compound  space group  functional  result
AlTe3 (aluminum telluride)  Cmcm  r2SCAN+D3(BJ)  unit cell volume (Z = 4) 491.4 Å³
HfTiC2  R-3m  PW91  unit-cell volume (hexagonal axes) 137.7 Å³; number of formula units Z 3
VNiSi (vanadium nickel silicide)  Pnma  DFT-r2SCAN  unit cell volume (Z = 4) 143.6 Å³; volume per atom 11.97 Å³
WSSe  R3m  PBE+D3(BJ)  volume of the conventional unit cell (hexagonal axes) 166.2 Å³; number of formula units Z 3
Rb2AgAlI6 (rubidium silver aluminum iodide)  Fm-3m  PBEsol+D3(BJ)  unit-cell volume 1445 Å³; number of formula units Z 4
Er2Te4O11  C2/c  DFT-HSE06  conventional cell volume (68 atoms) 981.2 Å³
HfTi3O8 (hafnium titanium oxide)  Cmmm  DFT-PBEsol  unit cell volume 260.8 Å³; number of formula units Z 2; volume per atom 10.87 Å³
Ba4AgMo5O20  I41/a  r2SCAN+U  unit-cell volume (120 atoms) 1914 Å³